DFT-r2SCAN gives PuNd<sub>2</sub>Ca<sub>3</sub>N<sub>6</sub> in C2/m, no. 12 a hole mass (along b) of 1.3 m_e, a hole mass (at 6° from a) of 1.3 m_e and a hole mass (at 6° from the normal to the ab plane) of 2.6 m_e. DFT-HSE06 predicts that a zinc atom occupying a germanium lattice site (Zn<sub>Ge</sub>) (4-fold site) in germanium nitride (Ge<sub>3</sub>N<sub>4</sub>) in I4<sub>1</sub>/amd, no. 141 (1 out of 12) has a calculated widest gap near the Fermi level of 2.393 eV, a calculated gap between filled and empty levels of 0.000 eV, a net spin moment of the cell of 1.999 μB and a largest spin moment on one atom of 0.266 μB. DFT-HSE06 gives VSn<sub>2</sub>Br<sub>6</sub> in P2<sub>1</sub>/c, no. 14 a sizes of the largest moments within atomic spheres (V) of 2.57 μB. r2SCAN + spin-orbit coupling predicts that VSnRbCl<sub>6</sub> in P312, no. 149 has an orbital moments (spins along c, V) of -0.022 μB and an orbital moments (spins along [1 −1 0], V) of -0.040 μB. DFT-r2SCAN predicts that Zn3HgSe4 in Cm has a volume of 24.3 Å³ per atom. DFT-r2SCAN predicts that Pd<sub>2</sub>MnTe<sub>2</sub> in Ibam, no. 72 has a field gradient Vzz (Mn) of 1.73 ×10²¹ V/m², a field gradient's asymmetry (Mn) of 0.33, a quadrupole coupling size (Mn) of 13.8 MHz, a highest NQR line (Mn) of 4.06 MHz, a field gradient Vzz (Pd) of -2.11 ×10²¹ V/m² and a field gradient's asymmetry (Pd) of 0.04. DFT-r2SCAN predicts that InPt<sub>4</sub>Eu in F-43m, no. 216 has a nearest neighbours (Pt–Pt) of 2.69 Å, a nearest neighbours (Eu–Pt) of 3.17 Å and a nearest neighbours (Pt–In) of 3.17 Å. DFT-HSE06 gives Al<sub>2</sub>NP in Pmn2<sub>1</sub>, no. 31 (under biaxial strain of +1% in the (001) plane) a calculated smallest direct gap of 1.079 eV. r2SCAN+rVV10 shifted to the HSE06 gap predicts that IrPt<sub>2</sub>O<sub>6</sub> in C2/m, no. 12 has a calculated onset above band gap of 0.15 eV, an onset of direct absorption at 10 per μm of 1.94 eV, a direct absorption at 589 nm of 16 per μm and an efficiency of an ideal solar cell 0.5 μm thick by direct absorption of 24.3 %. HSE06+D3 gives Cd<sub>4</sub>HgTe<sub>5</sub> in R3m, no. 160 a magnetic moment of 0.00 μB per atom. DFT-r2SCAN gives Zn<sub>2</sub>MgSr<sub>2</sub> in P4/mbm, no. 127 a states at the Fermi level of 0.87 per eV per atom. DFT-r2SCAN gives strontium metaniobate (SrNb<sub>2</sub>O<sub>6</sub>) in C2/m, no. 12 a nearest neighbours (Nb–O) of 1.81 Å and a nearest neighbours (Sr–O) of 2.50 Å. r2SCAN with HSE06 band edges gives a missing germanium atom (v<sub>Ge</sub>) in α-PbO2-type germanium dioxide (remark: further charges may be stable) a transition level above valence band (+1/0) of 1.61 eV, a transition level below conduction band (+1/0) of 2.37 eV, a transition level above valence band (0/-1) of 1.82 eV, a transition level below conduction band (0/-1) of 2.16 eV, a transition level above valence band (-1/-2) of 2.13 eV and a transition level below conduction band (-1/-2) of 1.85 eV. RPA+ on HSE06's orbitals gives magnesium hopping between interstitial positions in polar orthorhombic hafnium oxide (+2 charge state) (remark: this method missed its lab check) a migration barrier (along [0 0 1]) of 2.31 eV. r2SCAN + spin-orbit coupling gives C<sub>3</sub>H<sub>10</sub>N<sub>2</sub>O<sub>2</sub> in Pna2<sub>1</sub>, no. 33 a r2SCAN gap with the coupling of 5.31 eV. DFT-PBEsol predicts that Pd<sub>5</sub>Pt<sub>2</sub> (001) in C2/m, no. 12 (18.2 Å thick) has a surface energy of 2.05 J/m².